Q: What does r²SCAN give for KCrP2S7 in C2, no. 5?
A: The magnetic moment per formula unit is 0.00 μB.

Q: What does r²SCAN give for Mn11Ge8 in Pnma?
A: The magnetic moment per formula unit is 32.62 μB.

Q: What does r²SCAN+D4 give for HgICl in Pmm2?
A: The magnetic moment per formula unit is 0.00 μB.

Q: What does r²SCAN+rVV10 give for PdC in Cmmm, no. 65?
A: The magnetic moment per formula unit is 0.00 μB.

Q: What does r²SCAN+rVV10 give for Na2Y2BiTe2 in P-3m1?
A: The magnetic moment per formula unit is 0.00 μB.

Task: estimate the r²SCAN+rVV10 result for CuMnVSe4 in I222, no. 23.
Answer: magnetic moment per formula unit 0.00 μB

Task: estimate the PBE0 result for CsRb2F6 in P-3m1, no. 164.
Answer: magnetic moment per formula unit 3.00 μB

Task: estimate the PBE result for Co2OTe in P3m1 (remark: another spin order may be lower).
Answer: magnetic moment per formula unit 2.75 μB